DFT results

When PtNa₂I₆ in #225 is calculated with PET-OMat-S (machine-learned potential), the cell volume V (36 atoms) is 1402 Å³ and the volume per atom is 38.95 Å³.

When SnPb3Se2Te2 in C2/m is calculated with MACE-MPA-0 (machine-learned potential), the cell volume V (Z = 2) is 514.5 Å³ and the volume per atom is 32.16 Å³.

We ran r2SCAN on ScBiCa₂O₆ in #14 and found that its unit-cell volume (20 atoms) is 257.0 Å³ and its volume per atom is 12.85 Å³.

We ran r2SCAN on MoSrO₃ in #74 and found that its volume of the conventional unit cell (20 atoms) is 252.8 Å³.

When Sr₃BAsO₃ in #194 is calculated with r2SCAN, the conventional cell volume (16 atoms) is 314.1 Å³.

We ran r2SCAN on BeZnTe2 in P-4m2 and found that its cell volume (4 atoms) is 102.2 Å³ and its volume per atom is 25.54 Å³.

When ilmenite-type MnSnO3 in R-3 is calculated with PBEsol, the cell volume V (hexagonal axes) is 358.9 Å³ and the number of atoms in the cell is 30.

We ran r2SCAN on Zr₂B₃ in #63 and found that its unit cell volume is 231.4 Å³ and its number of atoms in the cell is 20.

We ran rev-vdW-DF2 on Mn2OSeI2 in Pmm2 and found that its cell volume V (Z = 1) is 147.9 Å³.

We ran r2SCAN on MgSr₂Ba in #99 and found that its volume of the conventional unit cell is 197.7 Å³ and its number of atoms in the cell is 4.

When In₂La₄CaSrN₂ in #139 is calculated with HISS, the cell volume is 537.3 Å³ and the number of formula units Z is 2.

We ran PBE on TiSi₂O₆ in #21 and found that its cell volume (Z = 2) is 290.6 Å³.